Simulation summary

## intermetallic NbNiAl (Amm2, orthorhombic)
DFT (r2SCAN) results
volume of the conventional unit cell (Z = 8): 337.7 Å³

## CsBa2PuO5 (cesium barium plutonium oxide) (Immm, orthorhombic)
r2SCAN+U results
conventional cell volume (18 atoms): 360.0 Å³

## Mo4P7O24 (P-1, triclinic)
r2SCAN+U results
unit cell volume: 947.8 Å³
number of formula units Z: 2
volume per atom: 13.54 Å³

## BaLuF5 (barium lutetium fluoride) (P4/mmm, tetragonal)
DFT (PBEsol) results
conventional cell volume (Z = 1): 94.76 Å³

## Co2Zn2Ge (P-3m1)
PET-OMat-S (machine-learned potential) results
unit-cell volume (Z = 1): 68.99 Å³

## TaCo2Ga (Fm-3m)
DFT (r2SCAN) results
unit cell volume: 206.6 Å³
number of formula units Z: 4

## SnSc6Te4S (C2/m, monoclinic)
DFT (PBEsol) results
volume of the conventional unit cell: 555.6 Å³
number of formula units Z: 2

## Ba2P (I4/mmm)
r2SCAN+SOC results
volume of the conventional unit cell: 430.3 Å³
number of atoms in the cell: 12

## CaCO3 (Pnma, orthorhombic)
DFT (r2SCAN) results
unit cell volume: 249.8 Å³
number of formula units Z: 4

## PbTcO3 (P31c)
DFT (r2SCAN) results
cell volume V (Z = 4): 272.8 Å³
volume per atom: 13.64 Å³

## MoAg2I4O14 (C2/c, monoclinic)
r2SCANh results
conventional cell volume (Z = 4): 1240 Å³

## HgCdMg2SSe3 (Amm2, orthorhombic)
hybrid DFT (HSE06) results
volume of the conventional unit cell: 428.9 Å³
number of formula units Z: 2

## LiSbO2 (P4/nmm)
HSE06+D3 results
unit cell volume: 103.7 Å³
number of atoms in the cell: 8
volume per atom: 12.97 Å³

## Zn3NbAu4 (P4/mmm)
HISS results
volume of the unit cell: 129.1 Å³
number of formula units Z: 1
volume per atom: 16.13 Å³

## LiHfGe (lithium hafnium germanide) (P4/nmm, tetragonal)
DFT (PBE) results
conventional cell volume (Z = 2): 103.7 Å³
volume per atom: 17.28 Å³

## intermetallic Hf2Pt2Sn (P4/mbm, tetragonal)
DFT (PBE) results
unit cell volume: 196.0 Å³
number of formula units Z: 2

## TcReLaKO6 (C2/m, monoclinic)
hybrid DFT (HSE06) results
volume of the unit cell (40 atoms): 495.6 Å³
volume per atom: 12.39 Å³

## Li4CeGe2 (R-3m)
r2SCAN+rVV10 results
volume of the conventional unit cell (hexagonal axes, Z = 3): 384.5 Å³

## Sc2BGe2 (I4/mmm)
DFT (PBEsol) results
volume of the unit cell (10 atoms): 181.1 Å³

## rammelsbergite (NiAs2)
DFT (r2SCAN) results
unit cell volume (Z = 2): 97.56 Å³

## intermetallic MoNiCu2 (P4mm, tetragonal)
PET-OMat-S (machine-learned potential) results
volume of the conventional unit cell: 50.12 Å³
number of formula units Z: 1

## cubic spinel Cr2CdO4
DFT (PBEsol) results
unit-cell volume (56 atoms): 626.1 Å³

## Ba2Ag2HfS5 (barium silver hafnium sulfide) (C2/m, monoclinic)
r2SCAN+rVV10 results
conventional cell volume (Z = 2): 470.9 Å³

## ordered In0.5Ga0.5Sb (P3m1, trigonal)
rSCAN results
remark: doubtful: the cell isn't fully relaxed
unit cell volume (4 atoms): 128.4 Å³
volume per atom: 32.10 Å³